Computed values

Within r²SCAN+rVV10, Cs3YSc2Se6 (C2/m, no. 12) is found to have a Vzz(Y) of 1.96 ×10²¹ V/m², an yttrium electric field gradient (EFG) asymmetry parameter of 0.12, a Vzz(Sc) of 0.34 ×10²¹ V/m², a scandium electric field gradient (EFG) asymmetry parameter of 0.20, a Sc NQCC (absolute value) of 1.79 MHz and a frequency of the uppermost Sc NQR line of 0.381 MHz. NiAuZn2 (P4/mmm) was studied in DFT (r2SCAN), where its Vzz(Ni) equals 0.25 ×10²¹ V/m², its nickel electric field gradient (EFG) asymmetry parameter equals 0.02, its Ni NQCC (absolute value) equals 0.961 MHz, its frequency of the uppermost Ni NQR line equals 0.481 MHz and its Vzz(Zn) equals 0.13 ×10²¹ V/m². Fe0.6Co0.28Zr0.12 metallic glass was studied in DFT (r2SCAN) (remark: a learned potential made the glass), where its dens. equals 7.81 g/cm^3. Within r²SCAN+rVV10, Ba3GeN (C2/m) is found to have a N 2p electron count per atom (filled states) of 4.7 and a normalized first moment of the occupied N 2p projected density of states about the VBM of -1.99 eV. Cd substituting for Zn (site 2 of 3) in Ca6Zn5Ga (C2/m) (1 in 15) was studied in WC (remark: doubtful: it includes the strain energy of another functional's geometry), where its substitution energy E_sub equals -0.42 eV. Within DFT (r2SCAN), Ta14Ni (P42/mnm) is found to have a Ta–Ta nearest-neighbor distance of 2.62 Å and a nearest-neighbour bond length d(Ta–Ni) of 2.63 Å. Within DFT (r2SCAN), NbFeRuPt (Pmmm, no. 47) is found to have an Im ε_inter at ħω = 3 eV of 26 and an Im ε_inter at ħω = 5 eV of 9.3. Co2HfSi2 (I4/mmm, no. 139) ((100) biaxial strain, ε = +1.5%) was studied in PET-MAD-S 1.6 (machine-learned potential), where its mean atomic volume equals 13.3 Å³ per atom. Electrons in Ca2Bi2O5 (P-1) was studied in hybrid DFT (HSE06), where its highest power factor normalised by the relaxation time at 300 K equals 5.4 ×10¹⁰ W/(m K² s), its highest power factor normalised by the relaxation time at 600 K equals 5.2 ×10¹⁰ W/(m K² s) and its highest power factor normalised by the relaxation time at 900 K equals 4.7 ×10¹⁰ W/(m K² s). Within PET-OMat-S (machine-learned potential), LiCa2Y3S6 (C2/m, no. 12) is found to have a S-wave velocity of the polycrystalline material of 3.467 km/s and a Debye characteristic temperature from elastic data of 411.0 K. Ga2Se3 (I41md, no. 109) ((001) biaxial strain, ε = +1.2%) was studied in DFT (r2SCAN), where its strain component in the direction normal to (001) equals -0.561 %. Within hybrid DFT (HSE06), Cl on O's site next to S on O's site in β-Ga2O3 (C2/m) (remark: shallow levels aren't counted) is found to have a lowest stable charge state of 1 e. Within DFT (r2SCAN), HfTaNb2 (P4/mmm, no. 123) is found to have a bare plasma frequency ωpl of 6.81 eV, a vF,rms of 4.81 ×10⁵ m/s, a bulk resistivity × electron mean free path of 5.38 ×10⁻¹⁶ Ω m², a smallest principal plasma frequency of 5.83 eV, a largest principal plasma frequency of 7.25 eV and a best-axis ρλ of 4.68 ×10⁻¹⁶ Ω m². Within r²SCAN+U, Ba2NiPoO6 (C2/m) is found to have a ΔE_hull of 16 meV/atom, a mass per unit volume of 7.16 g/cm^3 and an E_form (SOC) of -1.894 eV per atom. I41/amd YPO4(110) on I4/mmm Na2HgO2(001) was studied in r²SCAN+rVV10 with HSE06 band edges, where its valence band discontinuity ΔEv (positive if higher in YPO4) equals -2.16 eV and its conduction band discontinuity ΔEc (positive if higher in YPO4) equals 2.92 eV. Within r²SCAN with HSE06 band edges, an iron atom occupying a tin lattice site in ZnIn2SnP4 (I-42m, no. 121) (in the growth regime where the defect forms most readily) is found to have a defect formation enthalpy with the Fermi energy at midgap of 1.63 eV. Within r²SCAN + spin-orbit coupling, C18H12Cl2N2O (P-1, no. 2) is found to have a hole-band spin splitting of 0.00 meV, a valence-band spin-splitting coefficient α of 0.00 eV Å, a conduction-band spin splitting of 0.00 meV and a spin-splitting coefficient α for conduction electrons of 0.00 eV Å. Within DFT (r2SCAN), Rb3Au7 (Cmmm, no. 65) is found to have an E_f of -0.31 eV per atom. Within DFT (r2SCAN), HfZrAu2Ga2 (P-6m2, no. 187) is found to have a L* (CIELAB colour) of 79, a CIELAB a* (+ red, − green) of -4, a colour coordinate b* of 5 and a C*ab of 6. Within WC, SrCdO2 (R-3m, no. 166) (using the SrCaO2 cell parameters) is found to have a calculated bandgap energy of 1.49 eV. Within r²SCAN with HSE06 band edges, a tantalum atom occupying a molybdenum lattice site in MoO3 (P63/m, no. 176) (equilibrated with the crystal's decomposition phases) is found to have a defect formation enthalpy with the Fermi energy at midgap of 2.04 eV. Within DFT (LDA), Li2CdI4 (P-42m, no. 111) ((001) biaxial strain, ε = +2.4%) is found to have a static k value of 5.9. Within r²SCAN + spin-orbit coupling, hole-type charge carriers in InSb2Se (C2/m, no. 12) (remark: The undoped crystal's own electrons and holes change the coefficient by 10 μV/K or more up to 10¹⁹ per cm³ at 300 K, up to 10²⁰ at 600 K and up to 10²⁰ at 900 K, and the second set's often at heavier doping and lower temperature too. Those values hang on the overlap, and on giving electrons and holes the same relaxation time. r2SCAN can close a real gap. HSE06 gives these bands a gap of 0.17 eV) is found to have a thermoelectric power at 900 K and a carrier density of 1e+19 cm⁻³ of 29 uV/K, a thermoelectric power at 900 K and a carrier density of 1e+20 cm⁻³ of 102 uV/K and a thermoelectric power at 900 K and a carrier density of 1e+21 cm⁻³ of 50 uV/K. Nb6Mo5Co (Immm, no. 71) was studied in DFT (r2SCAN), where its bare plasma frequency ωpl equals 4.48 eV, its vF,rms equals 4.49 ×10⁵ m/s, its bulk resistivity × electron mean free path equals 12.3 ×10⁻¹⁶ Ω m², its smallest principal plasma frequency equals 3.81 eV, its largest principal plasma frequency equals 4.99 eV and its best-axis ρλ equals 10.2 ×10⁻¹⁶ Ω m².